{"formula": "Al2Fe8Si (2 0 -1) surface", "sg": "C2/m, No. 12", "xc": "r²SCAN", "work function [eV]": 4.55}
{"formula": "L12 Pt3Ni (1 1 0) surface", "case": "NiPt termination above 2 Pt", "xc": "r²SCAN", "work function [eV]": 4.85}
{"formula": "ScRhAs", "sg": "P-62m", "case": "(0001) surface, ending in Sc3As over Rh3As2", "xc": "r²SCAN", "work function [eV]": 3.97}
{"formula": "Co2Pr2I (10-10) surface", "sg": "P63/mmc, No. 194", "case": "Co2I termination above 4 Pr", "xc": "r²SCAN+rVV10", "work function [eV]": 3.43}
{"formula": "CuHf2Si2 (2 0 -1) surface", "sg": "C2/m, No. 12", "xc": "r²SCAN", "work function [eV]": 4.47}
{"formula": "GaSc2As (0 1 0) surface", "sg": "Cmcm, No. 63", "xc": "r²SCAN", "work function [eV]": 4.07}
{"formula": "NbPS (0 1 1) surface", "sg": "Immm, No. 71", "case": "S termination above P", "xc": "r²SCAN", "work function [eV]": 5.32}
{"formula": "HfTe4 (1 0 1) surface", "sg": "P4/mcc, No. 124", "case": "Te termination above Te and Hf", "xc": "r²SCAN+rVV10", "work function [eV]": 4.90}